DFT results

According to r2SCAN, Sr3IO7 in No. 8 has a conventional cell volume (Z = 2) of 340.8 Å³.
According to LDA, CdTe in No. 139 has a unit cell volume of 103.5 Å³ and a number of atoms in the cell of 4.
At the SevenNet-0 (machine-learned potential) level, SrTi2HfO6 in No. 123 shows a cell volume of 118.3 Å³, a number of formula units Z of 1 and a volume per atom of 11.83 Å³.
At the r2SCAN+rVV10 level, Pb2HfO4 in No. 55 shows a conventional cell volume of 490.8 Å³ and a number of atoms in the cell of 28.
According to SevenNet-l3i5 (machine-learned potential), La2LuAlO6 in No. 148 has a unit cell volume (hexagonal axes) of 387.5 Å³ and a number of formula units Z of 3.
At the r2SCAN level, Na2ZnSn3 in Pmc21 shows a unit-cell volume of 298.1 Å³ and a number of formula units Z of 2.
According to HSE06, Sc4Ru in I4/m has a unit-cell volume of 217.6 Å³ and a number of formula units Z of 2.
According to HSE06+D3, Au2Mo4S9 in No. 4 has a cell volume (Z = 2) of 539.7 Å³ and a volume per atom of 17.99 Å³.
At the r2SCAN level, TlBH4 in No. 137 shows a conventional cell volume of 155.5 Å³ and a number of formula units Z of 2.
According to r2SCAN+D4+SOC, AgSbS in No. 12 has a unit cell volume (Z = 4) of 285.6 Å³ and a volume per atom of 23.80 Å³.
According to r2SCAN, CuSb in No. 11 has a volume of the unit cell of 171.8 Å³ and a number of atoms in the cell of 8.
At the PBEsol level, Nb2TiN3 in No. 139 shows a unit cell volume of 121.5 Å³ and a number of atoms in the cell of 12.
At the PBEsol level, B2 CoAl in No. 221 shows a unit cell volume (Z = 1) of 22.43 Å³ and a volume per atom of 11.22 Å³.
At the PBEsol level, Tl2SnCd2Te4 in No. 12 shows a cell volume of 572.8 Å³, a number of formula units Z of 2 and a volume per atom of 31.82 Å³.
At the rVV10 level, PbGeTe3 in No. 162 shows a cell volume (10 atoms) of 340.2 Å³.
According to r2SCAN+U, Sm2MnVO6 in No. 14 has a unit cell volume of 238.2 Å³, a number of formula units Z of 2 and a volume per atom of 11.91 Å³.
According to PBEsol, In3AlGaP2As3 in No. 6 has a cell volume of 497.8 Å³ and a number of formula units Z of 2.
According to PET-MAD-S 1.6 (machine-learned potential), Cs2TiF2Cl4 in No. 12 has a volume of the conventional unit cell of 515.8 Å³ and a number of atoms in the cell of 18.
At the PBE level, Al2O3 in No. 169 shows a cell volume of 373.9 Å³, a number of formula units Z of 6 and a volume per atom of 12.46 Å³.
At the r2SCAN level, CoTi2O5 in Cmcm shows a volume of the unit cell (Z = 4) of 363.2 Å³ and a volume per atom of 11.35 Å³.
According to PET-MAD-S 1.6 (machine-learned potential), Zn2AsI in No. 166 has a cell volume (hexagonal axes, 12 atoms) of 267.9 Å³.
According to PET-OMAD-S (machine-learned potential), PdTe in No. 216 has a unit cell volume of 213.0 Å³ and a number of formula units Z of 4.
According to r2SCAN, HfSn2SiO8 in No. 35 has a volume of the conventional unit cell (24 atoms) of 264.8 Å³.
At the optB88-vdW level, WReSe4 in Cm shows a volume of the unit cell of 256.8 Å³ and a number of formula units Z of 2.
According to r2SCAN+rVV10, NaMnO3 in P1 has a unit cell volume (Z = 6) of 350.1 Å³ and a volume per atom of 11.67 Å³.
According to r2SCAN, IrCoSi2 in Pmn21 has a unit cell volume of 102.4 Å³ and a number of atoms in the cell of 8.
At the LDA level, BaSr3Pd in No. 221 (remark: doubtful: the cell isn't fully relaxed) shows a unit cell volume (Z = 1) of 189.4 Å³ and a volume per atom of 37.87 Å³.
According to PET-MAD-S 1.6 (machine-learned potential), Ca2H2O2ClBr in P3m1 has a volume of the unit cell (8 atoms) of 132.5 Å³.
At the r2SCAN+rVV10 level, AlSiSe3 in No. 162 shows a volume of the unit cell (Z = 2) of 228.0 Å³ and a volume per atom of 22.80 Å³.
According to Stillinger-Weber (force field), CdZn3Te4 in P3m1 has a unit cell volume of 237.5 Å³, a number of formula units Z of 1 and a volume per atom of 29.69 Å³.
According to PBEsol, GaAlBi2 in Pmm2 has a cell volume V (12 atoms) of 382.7 Å³.
According to MACE-MPA-0 (machine-learned potential), Cr2MoVN4 in P-6m2 has a unit cell volume of 71.58 Å³ and a number of formula units Z of 1.